{"formula": "Rb2LiTaSe4", "sg": "Fddd", "xc": "r2SCAN+rVV10", "Rb-site V_zz [×10²¹ V/m²]": 1.67, "η of the EFG at Rb": 0.30, "size of the Rb NMR quadrupolar coupling C_Q [MHz]": 5.39, "highest Rb NQR frequency [MHz]": 2.74, "Li-site V_zz [×10²¹ V/m²]": -0.046, "η of the EFG at Li": 0.41}
{"formula": "La2Rh3InGe4", "sg": "P-4m2", "xc": "DFT-r2SCAN", "ratio of absorption cross-section to particle volume for a small sphere suspended in water at wavelengths of 400 to 700 nm [μm²/μm³]": 18, "ratio of absorption cross-section to particle volume for a small sphere suspended in water at wavelengths of 700 to 1350 nm [μm²/μm³]": 7.4}
{"formula": "Zr2FePdSb2", "sg": "I-42d", "case": "electrons", "xc": "HSE06 + SOC", "(S²σ/τ)_max at T = 600 K subject to abs(S) ≥ 100 μV/K [×10¹⁰ W/(m K² s)]": 20}
{"formula": "NaLuTe2", "sg": "R-3m", "xc": "MACE-MPA-0 (machine-learned potential)", "single-crystal elastic constant C44 [GPa]": 15.62, "polycrystalline Poisson's ratio ν (Hill average)": 0.233, "longitudinal sound velocity v_l (polycrystalline) [km s⁻¹]": 2.996, "polycrystalline transverse sound velocity [km s⁻¹]": 1.766, "θ_D from the mean sound velocity [K]": 185.2}
{"formula": "ZnPd2In", "sg": "Fm-3m", "xc": "PET-OMAD-S (machine-learned potential)", "softest optical mode frequency at q = 0 (negative if unstable) [1/cm]": 115.2}
{"formula": "BiCrTiO6", "sg": "P42nm", "case": "absolute temperature 600 K", "xc": "r2SCAN+U", "lattice contribution to the thermal conductivity along a within one grain of size 100 nm [W/(m·K)]": 3.5, "intragranular κ_lat along the b axis (grain size 100 nm) [W/(m·K)]": 3.5, "lattice thermal conductivity along the c axis within a single 100 nm grain [W/(m·K)]": 3.5}
{"formula": "InMoS2", "sg": "P63/mmc", "xc": "r2SCAN+rVV10", "CIE L*": 66, "CIELAB red-green coordinate a*": -2, "b* (CIELAB color)": -3, "CIELAB chroma": 4}
{"formula": "Na2AgBr3", "sg": "Immm", "xc": "SevenNet-l3i5+D3(BJ) (machine-learned potential)", "bulk modulus [GPa]": 29}
{"formula": "wolframite-type ScNbO4", "sg": "P2/c", "xc": "DFT-r2SCAN", "high-frequency dielectric constant ε_∞ (r2SCAN)": 4.99}
{"formula": "YPu4O10", "sg": "I4/m", "xc": "r2SCAN+U", "volume magnetization μ_0M [T]": 0.90, "spin polarisation at the Fermi level [%]": 100}
{"formula": "amorphous Si68Y25Al7 oxide", "xc": "DFT-r2SCAN", "remark": "a learned potential made the glass", "formation energy E_f [eV per atom]": -3.132}
{"formula": "Cd3S2Se", "sg": "Pmn21", "xc": "DFT-r2SCAN", "remark": "without LO-TO splitting", "highest Γ-point phonon frequency [1/cm]": 290}
{"formula": "La6TeSe3S2", "sg": "C2/m", "xc": "r2SCAN+rVV10", "unscreened Drude plasma frequency ħω_p [eV]": 3.82, "smallest principal Drude plasma energy ħω_p [eV]": 3.38, "lowest plasmon energy [eV]": 11.31, "quasi-static Q_LSPR (−ε_1/ε_2) at 633 nm": 0.61, "solar absorptivity of the opaque material [%]": 44, "luminous transmittance T_lum for a 10 nm thin film [%]": 73}
{"formula": "Sr3LaCu2O8", "sg": "Amm2", "xc": "DFT-r2SCAN", "ΔE_f [eV per atom]": -2.27}
{"formula": "ZrCoNiSi2", "sg": "I-4m2", "case": "+2% [001] uniaxial strain, lateral dimensions fixed", "xc": "DFT-HSE06", "softest optical mode frequency at q = 0 (negative if unstable) [1/cm]": 161.6}
{"formula": "In2Ti2Ta2N3", "sg": "R-3m", "xc": "DFT-r2SCAN", "calculated VBM–CBM gap [eV]": 0.00}
{"formula": "CaInSb", "sg": "I4/mmm", "xc": "r2SCAN+rVV10", "occupied Sb 5p band center relative to the Fermi level [eV]": -1.99}
{"formula": "Rb2CoI4", "sg": "P21/m", "xc": "r2SCAN+U+rVV10", "upper limit of the phonon spectrum [1/cm]": 219, "highest LO phonon frequency at Γ [1/cm]": 218}
{"formula": "Ca3MgNi2", "sg": "C2/m", "xc": "r2SCAN+rVV10", "calculated VBM–CBM gap [eV]": 0.00}
{"formula": "Ce5Cu19P12", "sg": "P31m", "xc": "DFT-r2SCAN", "avg. Bader charge (Ce) [e]": 1.58, "avg. Bader charge (Cu) [e]": 0.21, "avg. Bader charge (P) [e]": -0.98}
{"formula": "CoPt3Ni2Ti3", "sg": "Imm2", "xc": "DFT-HSE06", "calculated VBM–CBM gap [eV]": 0.00}
{"formula": "LiCaCl3", "sg": "R3c", "xc": "MACE-MPA-0 (machine-learned potential)", "mean atomic volume [Å³ per atom]": 24.3}
{"formula": "sinoite (disilicon dinitride oxide)", "case": "cobalt atom occupying a silicon lattice site", "xc": "r2SCAN with HSE06 band edges", "(0/+1) donor level above the valence band [eV]": 0.71, "(0/+1) donor level below the conduction band [eV]": 5.90, "(-1/0) acceptor level above the valence band [eV]": 1.96, "(-1/0) acceptor level below the conduction band [eV]": 4.65, "(-2/-1) double acceptor level above the valence band [eV]": 3.90, "(-2/-1) double acceptor level below the conduction band [eV]": 2.70}
{"formula": "Ca2PdAu3Ga4", "sg": "P-4m2", "xc": "DFT-r2SCAN", "Ga 4p PDOS per atom integrated over occupied states": 2.5, "occupied Ga 4p band center relative to the Fermi level [eV]": -3.18}
{"formula": "monoclinic HfO2", "sg": "P21/c", "case": "Cu on Hf's site", "xc": "r2SCAN with HSE06 band edges", "remark": "further charges may be stable", "zero-phonon line for electron capture in charge state -1 [eV]": 3.81, "Franck–Condon shift for electron capture at charge -1 [eV]": 0.97, "average vibrational quantum for electron capture by a centre of charge -1 [meV]": 51, "peak photon energy emitted if electron capture by the -1 charge state is radiative [eV]": 2.83, "spectral width of the emission at T = 300 K (e⁻ capture, initial q = -1) [eV]": 0.60}
{"formula": "NaLaIn2Cl6", "sg": "R3", "xc": "r2SCAN+rVV10", "E above hull [meV atom⁻¹]": 74, "crystal binding energy relative to isolated atoms [eV per atom]": 3.76, "calculated density [g/cm3]": 3.31}
{"formula": "La2Ti2SiO9", "sg": "C2/m", "case": "F on O's site, site 8j at 0.16 0.26 0.48, in the growth that favours it most", "xc": "r2SCAN with HSE06 band edges", "remark": "further charges may be stable", "E_f(q = +1, E_F = E_VBM) [eV]": -3.86}
{"formula": "Ra2AsI", "sg": "R-3m", "xc": "r2SCAN+rVV10", "d_NN(Ra–As) [Å]": 3.35, "d_NN(Ra–I) [Å]": 3.80}
{"formula": "titanium trichloride", "sg": "C2/c", "xc": "r2SCAN+U+rVV10", "CB effective mass m_n* within the layers [m_0]": 17, "electron DOS effective mass [m_0]": 10, "conduction band effective density of states N_c at 300 K [per cm³]": 8e+20, "E(next same-spin CB) − E(lowest CB) [eV]": 0.00, "effective hole mass [m_0]": 11, "in-plane hole mass [m_0]": 10}
{"formula": "Mg3CoCl8", "sg": "R-3m", "case": "absolute temperature 600 K", "xc": "r2SCAN+U+rVV10", "phonon thermal conductivity (κ_ph) [W/(m·K)]": 2.4, "k_L (no isotope scattering) [W/(m·K)]": 2.5, "phonon thermal conductivity for a grain size of 100 nm [W/(m·K)]": 2.1, "lattice contribution to the thermal diffusivity [mm²/s]": 1.3, "constant-volume heat capacity [MJ/(m³ K)]": 1.86, "anharmonic phonon linewidth as a percentage of phonon frequency (weighted by heat capacity)": 5.5}
{"formula": "PtS6Cl2", "sg": "P-1", "xc": "r2SCAN+rVV10", "E above hull [meV atom⁻¹]": 63, "crystal binding energy relative to isolated atoms [eV per atom]": 3.25, "calculated density [g/cm3]": 3.70, "formation energy per atom including spin-orbit coupling [eV per atom]": -0.220}
{"formula": "tetragonal inverse spinel zinc germanate", "case": "absolute temperature 600 K", "xc": "DFT-r2SCAN", "phonon frequency at which cumulative κ_lat reaches 50% of the total [1/cm]": 57, "phonon frequency at which cumulative κ_lat reaches 90% of the total [1/cm]": 106}